DFT results

Crystal	Space group	Theory	Bulk modulus [GPa]
YbZn2	Imma	DFT-r2SCAN	60
AgBi2O3F	P2_1/m	r2SCAN+rVV10	62
VFeSb	F-43m	PET-OMat-S (machine-learned potential)	150
YOI	R-3m	r2SCAN+D3(BJ)	38
Mg3Y4Fe2	P2/m	DFT-PBEsol	48
CaLa3Te4	Cmmm	r2SCAN+rVV10	56
Ti21W2O48	Pmm2	r2SCAN+U	207
LiTiRhSn	F-43m	DFT (LDA)	151
Y6Au2Se3S	C2/m	DFT-r2SCAN	76
Ti2V4O9	P-1	r2SCAN+U	207
Au2GaTe3	Cc	DFT-PBEsol	59
NiNb3S6	P6_322	DFT-r2SCAN	88